YFe₂Al (Pmma)
functional: DFT (r2SCAN)
cell volume (8 atoms): 138.8 Å³

Cr₂P (Fm-3m)
functional: PET-OMat-S (machine-learned potential)
conventional cell volume: 166.4 Å³
number of formula units Z: 4

LaCo2Si (R-3m)
functional: MACE-MPA-0 (machine-learned potential)
conventional cell volume (hexagonal axes): 212.7 Å³
number of formula units Z: 3
volume per atom: 17.73 Å³

Pb2ZnO2Cl2 (C2/m)
functional: rev-vdW-DF2
unit cell volume (14 atoms): 282.3 Å³
volume per atom: 20.16 Å³

CaMgSiO₄ olivine
functional: vdW-DF-cx
unit-cell volume (Z = 4): 341.6 Å³

YMnO₃ (P6₃cm)
functional: PBE+U
unit cell volume: 386.4 Å³
number of atoms in the cell: 30
volume per atom: 12.88 Å³

Si₄Ge₇C₅ (Pm)
functional: DFT (PBEsol)
volume of the unit cell (Z = 1): 251.3 Å³

Ir₂RhAl₃ (Cmmm)
functional: BLYP
volume of the unit cell (12 atoms): 170.5 Å³

Au₂ZnSiS₂Se₂ (C2)
functional: vdW-DF3-opt2
volume of the conventional unit cell: 354.2 Å³
number of formula units Z: 2

Sr₈Sb₄OF₂ (I4/mmm)
functional: r2SCAN+rVV10
volume of the conventional unit cell (30 atoms): 956.1 Å³
volume per atom: 31.87 Å³

WNiP₆ (C2/m)
functional: DFT (r2SCAN)
cell volume (32 atoms): 523.2 Å³

SiSeS (P2₁/c)
functional: optB86b-vdW
volume of the conventional unit cell: 298.8 Å³
number of atoms in the cell: 12